TaAu3Zn2 (#123) | r2SCAN meta-GGA | unit cell volume (Z = 1): 97.20 Å³
CuPt-ordered In2PAs (#160) | PET-MAD-S 1.6 (machine-learned potential) | unit cell volume (hexagonal axes): 324.5 Å³ | number of formula units Z: 3 | volume per atom: 27.04 Å³
V5B2Sb (I4/mcm) | r2SCAN meta-GGA | unit cell volume (Z = 4): 393.6 Å³ | volume per atom: 12.30 Å³
Ti3Ir2In3 (P-62m) | r2SCAN meta-GGA | conventional cell volume (8 atoms): 141.3 Å³
Zr2GaN (P63/mmc) | r2SCANh | volume of the unit cell: 128.2 Å³ | number of formula units Z: 2
NaLiPbGeS4 (#82) | HSE06 hybrid DFT | unit cell volume: 354.1 Å³ | number of atoms in the cell: 16
La6BiSbS6 (#8) | r2SCAN meta-GGA | volume of the conventional unit cell (Z = 2): 949.6 Å³
SrPtC3 (P6/mmm) | r2SCAN meta-GGA | cell volume V (10 atoms): 150.6 Å³
WTeSe (#6) | r2SCAN+rVV10 | unit cell volume: 140.6 Å³ | number of formula units Z: 2 | volume per atom: 23.44 Å³
RbNaLi2O2 (Pmn21) | PET-MAD-S 1.6 (machine-learned potential) | volume of the unit cell: 186.7 Å³ | number of formula units Z: 2 | volume per atom: 15.56 Å³
TeOBr4 (#87) | r2SCAN+rVV10 | unit cell volume: 321.5 Å³ | number of formula units Z: 2
BaMg2O3 (#71) | GAM | unit cell volume (12 atoms): 165.5 Å³ | volume per atom: 13.79 Å³
In3Ga3P2Sb3As (#1) | DFT (PBEsol) | cell volume V: 327.9 Å³ | number of formula units Z: 1 | volume per atom: 27.32 Å³
YAgF4 (#166) | optB88-vdW | unit cell volume (hexagonal axes): 269.8 Å³ | number of formula units Z: 3
SrMg5P4 (P-3m1) | r2SCAN+D3(BJ)-ATM | unit cell volume: 209.8 Å³ | number of formula units Z: 1 | volume per atom: 20.98 Å³
Sn4CdS4Te (#87) | r2SCAN meta-GGA | cell volume V: 521.3 Å³ | number of formula units Z: 2